DFT results

Crystal  Symmetry  Case  Functional  Remark  Result
tetragonal HfGeO$_4$  I4$_1$/a, no. 88  terbium dopant on a hafnium site  r2SCAN with HSE06 band edges  4f levels left out  transition level above valence band (0/-1) 0.98 eV; transition level below conduction band (0/-1) 5.23 eV
trigonal barium gold arsenide (Ba$_6$AuAs)  P-31c, no. 163  -  r2SCAN  -  states at Fermi level with spin-orbit coupling 0.42 per eV per atom
La5Cu2Zn  I4/mcm  -  r2SCAN  -  states at the Fermi level per eV per atom of its element (La 5d) 1.13; states at the Fermi level per eV per atom of its element (La 4f) 0.12; states at the Fermi level per eV per atom of its element (Cu 3d) 0.12; states at the Fermi level per eV per atom of its element (Zn 3d) 0.014
F-43m BeTe(110) on P-4m2 AlGaAs2(112) [zincblende (110)], fit 2  -  -  HSE06  not checked against measurements  valence offset (film less substrate) 0.04 eV; conduction offset (film less substrate) 0.65 eV
orthorhombic calcium iron nitride (Ca$_4$FeN$_4$)  Ibca, no. 73  -  r2SCAN  -  nearest neighbours (Fe–N) 1.70 Å; nearest neighbours (Ca–N) 2.42 Å
orthorhombic intermetallic Hf$_4$PdAg  Cmmm, no. 65  -  MACE-MPA-0 (machine-learned potential)  without LO-TO splitting  highest zone-center phonon 164 cm-1
trigonal barium calcium selenide (BaCa$_2$Se$_3$)  P-3m1, no. 164  T/K = 600  r2SCAN+rVV10  -  frequency below which heat is carried (50%) 61 cm-1; frequency below which heat is carried (90%) 119 cm-1
monoclinic Cd$_3$Ga$_3$Bi$_3$SeS$_2$  Cm, no. 8  -  r2SCAN  -  lowest optical phonon at the zone centre (negative if imaginary) 36.70 cm⁻¹
monolayer SnS2 on V(100)  -  -  r2SCAN+rVV10  the sheet didn't stay whole  unrelaxed work of separation 9.13 J/m²; spacing 1.12 Å; work function of the contact 3.88 eV; change of vacuum level on adding the sheet 1.88 eV
tetragonal indium rhodium sulfide (InRh$_3$S$_6$)  I4$_1$/amd, no. 141  temperature: 900, bands: hse06, carriers: holes, doping: 19  r2SCAN's bands fitted to HSE06's (with spin-orbit coupling)  -  band gap of the bands used, in HSE06 with spin-orbit coupling 1.38 eV
BaSr3Ni4Si4  I4mm  -  r2SCAN  -  volume 24.5 Å³/atom
monoclinic potassium lithium manganese bromide (KLiMnBr$_4$)  P2$_1$/m, no. 11  -  HSE06  -  sizes of the largest moments within atomic spheres (Mn) 4.42 μB
ZrRuSi/Si(111) contact  -  -  r2SCAN with HSE06 band edges  this method failed its lab check  electron barrier 0.24 eV; hole barrier 0.88 eV
trigonal intermetallic Cu$_2$Zn$_7$  P-31m, no. 162  -  r2SCAN  -  elastic constant (C11) 149 GPa; elastic constant (C12) 97.0 GPa; elastic constant (C13) 71.0 GPa; elastic constant (C33) 198 GPa; elastic constant (C44) 25.7 GPa; elastic constant (C15) 5.0 GPa
tetragonal BeCdSi$_2$P$_4$  I-4, no. 82  (001) slab, outermost layer half a layer of P, subsurface CdSi and, on the other side, outermost layer half a layer of P, subsurface BeSi  r2SCAN  -  mean surface energy 1.21 J/m²; filled surface states above valence top 0.42 eV; empty surface states below conduction bottom 0.80 eV; mean tensile surface stress averaged over directions 1.4 N/m
triclinic titanium vanadium oxide (TiV$_3$O$_8$)  P1, no. 1  -  r2SCAN+U  -  elastic constant (C45) 1.7 GPa; elastic constant (C46) 5.6 GPa; elastic constant (C56) -4.5 GPa
trigonal intermetallic Ni$_3$Ag$_6$Sn$_2$Bi  P3m1, no. 156  -  r2SCAN  -  density of states within about 0.4 eV of the Fermi level 0.414 states/eV per atom
tetragonal CrPaSi$_2$O$_8$  I-4m2, no. 119  -  r2SCAN+U  -  volume 11.3 Å³/atom
Al3As2Sb  P3m1  -  PBEsol  doubtful  mean electronic relative permittivity 10.60; long-wavelength refractive index (mean over directions) 3.255
monoclinic intermetallic MoRh$_6$Ir$_2$  C2/m, no. 12  -  r2SCAN  -  interband ε2 (3 eV) 21; interband ε2 (5 eV) 5.1
hexagonal calcium copper arsenide (CaCuAs)  P6$_3$/mmc, no. 194  T/K = 600  r2SCAN  -  cubic forces at classical thermal displacements percent of harmonic 29; four phonon percent of heat carrying phonons scattering 15; tunnelling percent of conductivity 6
rock-salt YSb  Fm-3m  -  RPBE  -  elastic constant C33 133 GPa; elastic constant C44 23.3 GPa; elastic constant C66 23.3 GPa
Zr4RhGe  I422  -  LDA  -  calculated band gap 0.00 eV
amorphous Ta$_{62}$Cu$_{38}$  -  -  r2SCAN  a learned potential made the glass; some cells are partly ordered  density 14.2 g/cm³
monoclinic cerium yttrium rhodium phosphide (CeY$_3$Rh$_4$P$_4$)  C2, no. 5  +2% biaxial (001) strain at constant perpendicular cell length  r2SCAN  doubtful: the average over energy may be far from the value at the Fermi level itself, and can even change the other way  density of states within about 0.4 eV of the Fermi level 0.931 states/eV per atom
orthorhombic intermetallic La$_2$Zn$_3$Ga  Fmmm, no. 69  -  r2SCAN  -  electrons per atom (filled shells, Ga 4s) 1.3; band centre from the Fermi level (filled shells, Ga 4s) -6.07 eV; electrons per atom (filled shells, Ga 4p) 2.9; band centre from the Fermi level (filled shells, Ga 4p) -1.58 eV
Li3H3I2ClBr3  Cm  +1% biaxial strain in the (001) plane  HSE06+BSE  -  binding energy of the lowest direct exciton 1.494 eV; energy of the lowest bright exciton 4.027 eV; refractive index at 589 nm with excitons 1.932
rhombohedral intermetallic La$_4$Ru$_2$Zn  R-3m, no. 166  -  r2SCAN  -  resistivity times mean free path along worst axis 27.0 ×10⁻¹⁶ Ω m²
SrPb2USe6  R3, No. 146  -  r2SCAN+rVV10  -  mean Bader charge (Sr) 1.52 e; mean Bader charge (Pb) 1.00 e; mean Bader charge (U) 2.01 e; mean Bader charge (Se) -0.92 e
monoclinic Sn$_6$As$_4$OS  Cm, no. 8  -  r2SCAN  with spin-orbit coupling  energy above competing phases 141 meV/atom
hexagonal intermetallic Zr$_2$RuGa$_3$  P6$_3$/mmc, no. 194  -  PET-OMat-S (machine-learned potential)  -  lowest optical phonon at the zone centre (negative if imaginary) 90.09 cm⁻¹
orthorhombic CdSiN$_2$  Pna2$_1$, no. 33  p-type carriers  r2SCAN with spin–orbit coupling  -  highest power factor over relaxation time (300 K) 14 ×10¹⁰ W/(m K² s); highest power factor over relaxation time (600 K) 38 ×10¹⁰ W/(m K² s); highest power factor over relaxation time (900 K) 55 ×10¹⁰ W/(m K² s)